| Formula | Space group | Theory | Energy relative to the P-3m1 structure [meV/atom] |
|---|---|---|---|
| MoCoGaC | P-6m2 | DFT (r2SCAN) | 17.09 |